DFT results

With DFT (PBEsol), we obtain for ScCo₂Ag [P4/mmm] a volume of the unit cell of 55.05 Å³, a number of formula units Z of 1 and a volume per atom of 13.76 Å³. Calculations on SrRu₂Ge₂ [I4/mmm] with MACE-MPA-0 (machine-learned potential) yield a cell volume V (10 atoms) of 201.1 Å³. With DFT (PBEsol), we obtain for YScIn2N4 [I4/mmm] a unit cell volume of 203.5 Å³ and a number of formula units Z of 2. Calculations on BaSrCu₂As₂ [P3̄m1] with optB88-vdW yield a unit-cell volume (6 atoms) of 143.7 Å³. Calculations on Cd₃BeTe₄ [P4̄3m] with r2SCAN+rVV10 yield a conventional cell volume (Z = 1) of 249.3 Å³ and a volume per atom of 31.16 Å³. With rVV10, we obtain for Zr₃Se₂Te₄ [P3̄m1] a conventional cell volume (9 atoms) of 265.1 Å³. Calculations on SiTeS [I2₁2₁2₁] with r2SCAN meta-GGA yield a volume of the conventional unit cell of 344.9 Å³, a number of formula units Z of 4 and a volume per atom of 28.74 Å³. Calculations on Y₂SiTe [I4₁/amd] with r2SCAN meta-GGA yield a unit-cell volume of 440.3 Å³ and a number of formula units Z of 4.